Simulation summary

Within r2SCAN meta-GGA, orthorhombic In3Pd2Sc [Pmc21, #26] is found to have a plasma frequency of 3.59 eV, an rms electron group velocity at EF of 5.40 ×10⁵ m/s, a ρλ of 22.3 ×10⁻¹⁶ Ω m², a ħω_p,min of 2.03 eV, a maximum plasma frequency of 5.13 eV and a resistivity–mean free path product along the best axis of 12.3 ×10⁻¹⁶ Ω m².

monoclinic PuUK2Te4 [P2/m, #10] was studied in r²SCAN+rVV10, where its plasma frequency equals 0.58 eV, its rms electron group velocity at EF equals 1.27 ×10⁵ m/s, its ρλ equals 233 ×10⁻¹⁶ Ω m², its ħω_p,min equals 0.05 eV, its maximum plasma frequency equals 0.98 eV and its resistivity–mean free path product along the best axis equals 94.7 ×10⁻¹⁶ Ω m².

Within r2SCAN meta-GGA, tetragonal Al2InSc2 [P4/mbm, #127] is found to have a plasma frequency of 2.86 eV, an rms electron group velocity at EF of 4.49 ×10⁵ m/s, a ρλ of 28.4 ×10⁻¹⁶ Ω m², a ħω_p,min of 2.51 eV, a maximum plasma frequency of 3.47 eV and a resistivity–mean free path product along the best axis of 20.3 ×10⁻¹⁶ Ω m².

Within r2SCAN meta-GGA, Ba4Ga5 [P63/mmc] is found to have a plasma frequency of 2.42 eV, an rms electron group velocity at EF of 3.77 ×10⁵ m/s, a ρλ of 34.3 ×10⁻¹⁶ Ω m², a ħω_p,min of 2.41 eV, a maximum plasma frequency of 2.42 eV and a resistivity–mean free path product along the best axis of 32.2 ×10⁻¹⁶ Ω m².